First-principles data

PtTe on GaN(000-1)
functional: r²SCAN with HSE06 band edges
remark: this method failed its lab check
electron barrier: 1.61 eV
hole barrier: 1.54 eV

Ag7Te2Br3 (Cmc21)
functional: strained cells' levels (r²SCAN, without spin-orbit coupling)
holes' deformation potential: 3.0 eV

Ti₂Co₃Al (R3̄m)
functional: BEEF-vdW
density of states within about 0.2 eV of the Fermi level: 0.968 states/eV per atom
shear modulus (Hill average): 90.98 GPa
Young's modulus (Hill average): 232.6 GPa
elastic constant C11: 322.8 GPa
elastic constant C12: 93.79 GPa
elastic constant C13: 109.6 GPa

GdTa₄O₁₂ (Pm)
functional: r²SCAN
bulk over shear modulus: 1.63
longitudinal sound speed: 5.22 km/s
transverse sound speed: 3.03 km/s
mean sound speed: 3.37 km/s
Debye temperature: 419 K
minimum lattice thermal conductivity: 1.1 W/(m K)

KBeTiS₃ (Cmcm)
functional: r²SCAN
energy of formation: -1.46 eV/atom

BaCo(PO₄)₂ (C2/m)
functional: r²SCAN+U
field gradient Vzz (Ba): -14.0 ×10²¹ V/m²
field gradient's asymmetry (Ba): 0.31
quadrupole coupling size (Ba): 79.9 MHz
highest NQR line (Ba): 40.6 MHz
field gradient Vzz (Co): -11.6 ×10²¹ V/m²
field gradient's asymmetry (Co): 0.19

Hf₄VS₉Te (P3m1), fixed Hf₄ZrS₉Te cell
functional: r²SCAN+D3(BJ)
density of states within about 0.4 eV of the Fermi level: 0.256 states/eV per atom
spin polarisation near the Fermi level: 64.06 %
largest spin moment on one atom: 1.452 μB

InAsTe₃ (R3m)
functional: HSE06
computed least direct gap: 0.91 eV

VGa2Al8 (P-1), (001) surface, 6.9 Å film
functional: PBEsol
surface energy: 1.06 J/m2

Ba2WMoO8 (I-4), at 600 K
functional: r²SCAN
lattice thermal conductivity (a): 1.3 W/(m K)
lattice thermal conductivity (b): 1.3 W/(m K)
lattice thermal conductivity (c): 1.2 W/(m K)

Zr₄CoBi₂ (I4/mcm)
functional: r²SCAN
mean interband ε2 from 800 to 2500 nm: 32

La₃Bi₂Te (Immm)
functional: r²SCAN+rVV10
plasma frequency: 3.26 eV
rms Fermi velocity: 6.28 ×10⁵ m/s
resistivity times mean free path: 29.4 ×10⁻¹⁶ Ω m²
lowest plasma frequency: 3.10 eV
highest plasma frequency: 3.37 eV
resistivity times mean free path along best axis: 28.0 ×10⁻¹⁶ Ω m²

Mg₃PdCu (Cmcm), (100)-oriented surface, slab thickness = 6.7 Å
functional: HSE06
remark: doubtful
density of states within about 0.2 eV of the Fermi level: 0.307 states/eV per atom

orthorhombic ScGe(010)/triclinic CaGe₂O₅(100) interface
functional: r²SCAN+rVV10
shortest distance across: 1.99 Å
interface dipole: -2.62 eV

Pnma TiSi(110) on Pbcn CaNb2O6(010)
functional: r²SCAN+rVV10
shortest distance across: 1.72 Å
interface dipole: -0.04 eV

a-Sc₂O₃, point defect P_Sc, averaged over sites, EF = E_VBM, chemical potentials from black P and hcp Sc metal
functional: r²SCAN
remark: the same calculation in HSE06 failed its lab check; a learned potential made the glass
formation energy (charge +2): 0.00 eV
formation energy (charge +1): 3.75 eV
formation energy (charge 0): 5.74 eV
formation energy (charge -1): 9.68 eV

Ca2Rh3Ir2B4 (Fmmm)
functional: r²SCAN
unscreened plasma energy of free electrons: 3.50 eV
least unscreened plasma energy over polarisations: 3.20 eV
lowest plasmon: 16.16 eV
plasmonic quality −ε1/ε2 at 633 nm: 0.03
sunlight absorbed by an opaque piece: 50 %
daylight through a 10 nm film: 30 %

Sc5Pt2Sb (I4/mcm)
functional: r²SCAN
resistivity times mean free path along worst axis: 55.7 ×10⁻¹⁶ Ω m²

Y₅Ir₄Si₁₀ (P4/mbm)
functional: r²SCAN
density: 7.32 g/cm³

K₃TiS₃ (C2/m), (001)-oriented surface
functional: r²SCAN
surface energy: 0.38 J/m2

KCdSb (P4/nmm), T/K = 300
functional: r²SCAN+rVV10
frequency below which heat is carried in 100 nm grains (50%): 44 cm-1
frequency below which heat is carried in 100 nm grains (90%): 115 cm-1

Sc₇Rh₂S₂ (Imm2)
functional: r²SCAN
width of hyperbolic range: 0.00 eV
mean interband ε2 from 800 to 2500 nm: 36

NaAg₂NiCl₆ (P1)
functional: r²SCAN+U
mean Bader basin volume (Na): 9.3 Å³
mean Bader basin volume (Ag): 18.1 Å³
mean Bader basin volume (Ni): 10.4 Å³
mean Bader basin volume (Cl): 27.9 Å³

CdHg4Se4Te (Cm)
functional: Stillinger-Weber (force field)
bulk modulus: 50 GPa

AlBiSe (Pnma)
functional: B3PW91
onset of strong absorption (10 per μm): 2.463 eV
reflectance at 589 nm: 31.22 %
refractive index at 193 nm: 1.660
extinction coefficient at 193 nm: 2.322

NiRhPt6 (P4/mmm)
functional: r²SCAN
interband ε2 (3 eV): 11
interband ε2 (5 eV): 4.6

LaNi₂Ir (R3m)
functional: r²SCAN
states at the Fermi level: 0.65 per eV per atom

Au2AgZn (P4/mmm), (110) surface, 10.4 Å film
functional: HSE12s
remark: doubtful
density of states within about 0.2 eV of the Fermi level: 0.188 states/eV per atom

Ba₆IrBi₂ (P2₁/c)
functional: r²SCAN+rVV10
field gradient Vzz (Bi): -11.6 ×10²¹ V/m²
field gradient's asymmetry (Bi): 0.46
quadrupole coupling size (Bi): 118 MHz
highest NQR line (Bi): 19.3 MHz

Zr₃Pd₂Zn (P4/mmm)
functional: r²SCAN
permittivity at 633 nm (ε1): -7.6
permittivity at 633 nm (ε2): 16

HfZr₃As₂P₂ (P3m1)
functional: r²SCAN
field gradient Vzz (Hf): -7.63 ×10²¹ V/m²
field gradient's asymmetry (Hf): 0.00
quadrupole coupling size (Hf): 622 MHz
highest NQR line (Hf): 133 MHz

BaAu₃In (Cmcm)
functional: r²SCAN
states at Fermi level with spin-orbit coupling: 0.36 per eV per atom